W3Mo (Cmmm) by EAM (force field) => unit cell volume 126.7 Å³, number of atoms in the cell 8
HfZrGa (Ima2) by DFT-r2SCAN => unit-cell volume (12 atoms) 239.0 Å³
Ge3TiO8 (C2/m) by CHGNet 0.3.0 (machine-learned potential) => cell volume 239.4 Å³, number of atoms in the cell 24
MgTa3O5 (P-1) by DFT-r2SCAN => cell volume (Z = 2) 214.7 Å³
W3Te5O (Cm) by r2SCAN+rVV10 => volume of the conventional unit cell 436.8 Å³, number of formula units Z 2, volume per atom 24.27 Å³
InGaAl2O6 (Pm) by DFT-PBEsol => unit-cell volume 215.3 Å³, number of atoms in the cell 20
ordered CdSe0.6Te0.4 (I-4m2) by PET-OMat-S (machine-learned potential) => cell volume 647.9 Å³, number of atoms in the cell 20, volume per atom 32.39 Å³
Ba3Sr3Ca2 (Pmmm) by DFT-r2SCAN => conventional cell volume 445.8 Å³, number of formula units Z 1, volume per atom 55.73 Å³